Computed values

r2SCAN+rVV10 run on Rb2VTeSe2 (C2/m) finished: vanadium electric field gradient (Vzz) = 5.88 ×10²¹ V/m², (Vxx − Vyy)/Vzz at the V site = 0.63, V quadrupolar coupling constant CQ (absolute value) = 7.40 MHz, highest pure quadrupole resonance frequency of vanadium = 1.52 MHz, tellurium electric field gradient (Vzz) = -7.44 ×10²¹ V/m², (Vxx − Vyy)/Vzz at the Te site = 0.36
r2SCAN+U run on SrFe3O(PO4)3 (P21/m) finished: maximum phonon wavenumber = 1224 cm^-1, highest longitudinal-optic mode frequency at the Brillouin zone centre = 1224 cm^-1, average phonon frequency = 466 cm^-1, Debye temperature from the mean phonon frequency = 894 K, max. phononic bandgap width = 252 cm^-1, vibrational zero-point energy = 86.7 meV atom⁻¹
HSE06 run on CdZnSe2 (P3m1), Cr on Zn's site finished: (+/0) charge transition level above the VBM = 0.21 eV, (+/0) charge transition level below the CBM = 1.55 eV
r2SCAN run on Ti5NbNi4 (P4/mmm) finished: K0 = 159 GPa
r2SCAN run on Zr2Ni4ZnAl (P-3m1) finished: computed energy gap = 0.0 eV
r2SCAN run on CaCdO2 (P4/mmm), 3 + 3 superlattice finished: ρ_calc = 5.724 g/cc, average nearest-neighbor distance ⟨dNN⟩ = 2.342 angstrom, lattice parameter along the a axis = 3.367 angstrom, c lattice constant = 14.16 angstrom, mean Cd–neighbor distance (6 nearest neighbors) = 2.367 angstrom, mean Ca–neighbor distance (6 nearest neighbors) = 2.382 angstrom
r2SCAN+rVV10 run on GdSbAt6 (C2) finished: average spin moment per Gd atom including induced moments = 7 Bohr magnetons
HSE06 run on PbFCl-type PrOCl, electrons in the conduction band finished: Seebeck coefficient at 600 K and a carrier concentration of 1e+18 cm⁻³ = -497 μV/K, Seebeck coefficient at 600 K and a carrier concentration of 1e+19 cm⁻³ = -301 μV/K, Seebeck coefficient at 600 K and a carrier concentration of 1e+20 cm⁻³ = -126 μV/K
r2SCAN run on VAs (P-6m2) finished: distance between the nearest vanadium and arsenic atoms = 2.49 angstrom
HSE06, with r2SCAN's spin-orbit correction run on Ba2CeAg2S5 (C2/m) finished: computed photodiode band gap = 1.28 eV
r2SCAN run on LiCeZrN3 (P21/m) finished: E_hull = 68 meV atom⁻¹, cohesive energy (E_coh) = 5.75 eV per atom, ρ_calc = 5.59 g/cc
r2SCAN+rVV10 with HSE06 band edges run on CaI2/GeS van der Waals heterostructure finished: conduction band discontinuity ΔEc (positive if higher in CaI2) = 0.637 eV
r2SCAN+U+rVV10 run on CsTlMn2Cl6 (C2/c) finished: mean atomic volume = 30 Å^3/atom
MS-B86bl run on MoPt3 (110) surface (Pmmm), 9.0 Å film (remark: doubtful: it includes the strain energy of another functional's geometry) finished: γ_surf = 2.0 J m⁻²
HSE06 run on PbFCl-type SrClF finished: computed energy gap = 7.3 eV
r2SCAN+rVV10 shifted to the HSE06 gap run on Tl2MnSiS4 (C2/c) finished: zero-frequency electronic refractive index = 2.44, high-frequency dielectric constant = 5.97, real refractive index (589 nm) = 2.61, static electronic birefringence = 0.066, optical birefringence at 589 nm = 0.079, Vd = 11